Ti₃Mn₂Fe (P4/mmm, tetragonal) by DFT (r2SCAN) -> Ti 3d electron count per atom (filled states) 3.0, centre of gravity of the occupied Ti 3d states with respect to the Fermi energy -1.84 eV, Mn 3d electron count per atom (filled states) 5.9, centre of gravity of the occupied Mn 3d states with respect to the Fermi energy -1.90 eV, Fe 3d electron count per atom (filled states) 6.9, centre of gravity of the occupied Fe 3d states with respect to the Fermi energy -1.91 eV
Ag13Al3 (Amm2) by DFT (r2SCAN) -> Ag 4d electron count per atom (filled states) 9.8, centre of gravity of the occupied Ag 4d states with respect to the Fermi energy -5.11 eV, Al 3p electron count per atom (filled states) 2.6, centre of gravity of the occupied Al 3p states with respect to the Fermi energy -3.56 eV
Ba₂MnSe₃ (Pnma, orthorhombic) by r²SCAN+rVV10 -> Ba 5p electron count per atom (filled states) 6.0, Ba 5p-band center vs. VBM (occupied states) -12.48 eV, Mn 3d electron count per atom (filled states) 5.4, Mn 3d-band center vs. VBM (occupied states) -2.56 eV, Se 4p electron count per atom (filled states) 5.3, Se 4p-band center vs. VBM (occupied states) -1.81 eV
KSb₃O₅ (P2₁/c, monoclinic) by DFT (r2SCAN) -> K 3p electron count per atom (filled states) 6.0, K 3p-band center vs. VBM (occupied states) -12.38 eV, Sb 5s electron count per atom (filled states) 1.5, Sb 5s-band center vs. VBM (occupied states) -6.16 eV, Sb 5p electron count per atom (filled states) 1.6, Sb 5p-band center vs. VBM (occupied states) -3.36 eV